Simulation summary

| formula | symmetry | functional | result |
|---|---|---|---|
| monoclinic MgHgCd₂Te₄ (magnesium mercury cadmium telluride) | Cm, No. 8 | DFT (LDA) | electron band mass 0.06 m0 |
| orthorhombic Cs₂PbGe (cesium lead germanide) | Ibca, No. 73 | DFT (r2SCAN) | volumetric mass density 5.14 g/cc; cohesive energy (E_coh) 2.34 eV per atom |
| monoclinic Tl₂UO₂S₂ | C2/m, No. 12 | r2SCAN+rVV10 | closest U–O contact distance 1.82 angstrom; closest U–S contact distance 2.72 angstrom; closest Tl–O contact distance 2.84 angstrom |
| MoNi14Cu | P4/mmm | r2SCAN + SOC | spin-only magnetisation 0.50 T |